First-principles data

| Formula | Space group | Functional | Result |
|---|---|---|---|
| CrO2Cl2 | P21 | r2SCAN+rVV10 | mh* along b 4.0 m0; effective mass of holes at 4° to the bc-plane normal 17 m0; mh* (4° from c) 30 m0 |
| Fr3LaNb2O8 | No. 164 | r2SCAN | in-plane (ab) hole effective mass 7.5 m0; hole effective mass along c 4.2 m0 |
| cadmium(II) oxide (CdO) | No. 136 | r2SCAN | in-plane (ab) hole effective mass 2.1 m0; hole effective mass along c 0.29 m0 |
| BaCr10O15 | No. 64 | r2SCAN+U | m*h,a 12 m0; mh* along b 23 m0; hole effective mass along c 24 m0 |
| C14H15BrO | No. 4 | r2SCAN+rVV10 | mh* along b 4.5 m0; m*h,a 38 m0 |
| Mn(OH)Br | No. 12 | r2SCAN+U+rVV10 | effective mass of holes at an angle of 26° to [101] 4.9 m0; mh* along b 6.0 m0; effective mass of holes at an angle of 11° to [10−1] 12 m0 |
| KMnHP3O10 | No. 2 | r2SCAN+U | effective mass of holes at an angle of 3° to [1−1−1] 2.3 m0; effective mass of holes at an angle of 4° to [1−11] 6.1 m0 |
| cavoite (CaV3O7) | - | r2SCAN+U | hole effective mass along c 4.3 m0; mh* along b 23 m0 |
| PbLu2Br2 | R-3m | r2SCAN+rVV10 | in-plane (ab) hole effective mass 0.47 m0; hole effective mass along c 12 m0 |
| aluminum orthoborate (AlBO3) | No. 62 | r2SCAN | mh* along b 2.9 m0; m*h,a 10 m0; hole effective mass along c 13 m0 |
| SrMgF4 | P21/c | r2SCAN | mh* (5° from c) 9.2 m0; effective mass of holes at 5° to the bc-plane normal 23 m0; mh* along b 27 m0 |
| V3W(PO4)6 | No. 1 | r2SCAN+U | effective mass of holes at an angle of 2° to [110] 18 m0; m* of holes at 8° from the normal to (001) 36 m0 |
| PrCuSe2 | No. 14 | r2SCAN | effective mass of holes at an angle of 8° to [101] 0.30 m0; effective mass of holes at an angle of 12° to [10−1] 1.0 m0; mh* along b 1.2 m0 |
| Fr2CuBrCl6 | No. 139 | r2SCAN+rVV10 | in-plane (ab) hole effective mass 0.79 m0; hole effective mass along c 6.4 m0 |
| NaLiCdBr4 | No. 74 | r2SCAN+rVV10 | m*h,a 2.6 m0; hole effective mass along c 3.0 m0; mh* along b 7.4 m0 |
| Na2LiMnF6 | P21/c | r2SCAN+U | mh* along b 5.0 m0; m*h,a 6.2 m0; out-of-plane hole effective mass (⊥ ab) 46 m0 |
| 1T-hafnium diselenide | No. 164 | r2SCAN+rVV10 | in-plane (ab) hole effective mass 0.70 m0; hole effective mass along c 0.33 m0 |
| K3Tl3VBr8 | No. 166 | r2SCAN+U+rVV10 | in-plane (ab) hole effective mass 6.0 m0; hole effective mass along c 2.7 m0 |
| CsMoSbO6 | No. 46 | r2SCAN | mh* along b 2.5 m0; m*h,a 2.5 m0; hole effective mass along c 4.9 m0 |
| Cs2Co(CO3)2 | No. 12 | r2SCAN+U+rVV10 | mh* along b 2.3 m0; effective hole mass along a direction 2° from the a axis 9.2 m0 |
| rubidium tetracyanoplatinate(II) (Rb2Pt(CN)4) | No. 74 | r2SCAN | m*h,a 0.39 m0 |
| molybdenum dibromide dioxide (MoO2Br2) | No. 25 | r2SCAN+rVV10 | m*h,a 0.49 m0; mh* along b 2.2 m0; hole effective mass along c 14 m0 |
| InMoSbO6 | No. 102 | r2SCAN | in-plane (ab) hole effective mass 7.0 m0; hole effective mass along c 24 m0 |
| Na3Ac2PuSe6 | No. 12 | r2SCAN+rVV10 | mh* (3° from c) 48 m0 |
| Na3ErSb2Te6 | C2/m | r2SCAN+rVV10 | effective hole mass along a direction 4° from the a axis 0.20 m0; mh* along b 0.60 m0; m* of holes at 4° from the normal to (001) 1.1 m0 |
| ordered Sn0.25Ge0.25Si0.5 | No. 122 | r2SCAN | in-plane (ab) hole effective mass 0.27 m0; hole effective mass along c 0.26 m0 |
| CdPuO4 | No. 65 | r2SCAN | hole effective mass along c 0.78 m0; mh* along b 30 m0; m*h,a 31 m0 |
| C24H20N2O6 | P-1 | r2SCAN+rVV10 | m* of holes at 11° from the normal to (001) 8.0 m0; effective hole mass along a direction 12 degrees from the crystallographic b axis 16 m0 |
| potassium hexafluoroarsenate (KAsF6) | No. 166 | r2SCAN | in-plane (ab) hole effective mass 3.3 m0; hole effective mass along c 9.0 m0 |
| Sr2CeMgS5 | No. 36 | r2SCAN | hole effective mass along c 1.4 m0; mh* along b 1.7 m0; m*h,a 2.3 m0 |
| RbGeH | No. 11 | r2SCAN+rVV10 | effective mass of holes at an angle of 15° to [101] 0.74 m0; mh* along b 1.8 m0; effective mass of holes at an angle of 3° to [10−1] 2.3 m0 |
| CaMg2P2 | No. 164 | r2SCAN | in-plane (ab) hole effective mass 1.2 m0; hole effective mass along c 0.25 m0 |